{"formula": "LaNb3O6", "sg": "P6322, hexagonal", "xc": "r2SCAN", "ion-clamped dielectric constant": 8.27, "lowest optical phonon frequency ω_opt(Γ) [cm^-1]": 63, "highest zone-centre phonon wavenumber with the longitudinal-optical (LO) correction [cm^-1]": 699}